When Ba₂PrRuO₆ (C2/m, No. 12) (300 K) is calculated with r2SCAN, the lattice thermal conductivity is 1.9 W/m-K, the phonon thermal conductivity of the isotopically pure crystal is 1.9 W/m-K, the lattice thermal conductivity at a grain size of 100 nm is 1.7 W/m-K, the lattice thermal diffusivity is 0.85 mm²/s, the isochoric volumetric heat capacity is 2.23 MJ/(m³ K) and the heat-capacity-weighted anharmonic linewidth-to-frequency ratio in percent is 3.9.